NiPd3Be4 [P4/mmm]
functional: r2SCAN meta-GGA
volume of the conventional unit cell: 84.16 Å³
number of atoms in the cell: 8

SiPF7 [P1]
functional: r2SCAN+rVV10
unit-cell volume: 132.1 Å³
number of formula units Z: 1
volume per atom: 14.68 Å³

NiAl2GeO6 [R3]
functional: r2SCAN+U
unit cell volume (hexagonal axes, Z = 3): 270.3 Å³

Hf2Ir2Co2InZn [P-4m2]
functional: DFT (PBEsol)
unit cell volume: 121.6 Å³
number of formula units Z: 1

Nb10Si6C [P-31m]
functional: PET-OMat-S (machine-learned potential)
unit cell volume (17 atoms): 265.5 Å³
volume per atom: 15.61 Å³

Cu3Al2 [I4/mmm]
functional: PET-OMAD-S (machine-learned potential)
conventional cell volume: 125.3 Å³
number of formula units Z: 2

ZrSiO4 [P21/c]
functional: PET-OMAD-S (machine-learned potential)
volume of the conventional unit cell (12 atoms): 120.2 Å³

Cd7S5Se2 [R3m]
functional: r2SCAN meta-GGA
unit cell volume (hexagonal axes): 1106 Å³
number of atoms in the cell: 42